Task: estimate the DFT (PBEsol) result for HfNb3C2N2 (space group Pmmm).
Answer: energy of formation -1.0 eV/atom

Q: What does OFR2 give for a nanosheet of Ta2CSeTe (remark: doubtful: it includes the strain energy of another functional's geometry)?
A: The energy of formation is -0.7 eV/atom.